DFT results

formula & space group & method & result \\
\hline
Mg2Zn3Ge & R-3m & r2SCAN & volume of the unit cell (hexagonal axes, Z = 3) 308.5 Å³ \\
cupric oxide (CuO) & C2/c, #15 & r²SCAN+U & unit-cell volume 170.1 Å³; number of atoms in the cell 16 \\